Within DFT-r2SCAN, HfGaAl (space group Imma, No. 74) is found to have a V/N of 17 Å³/atom.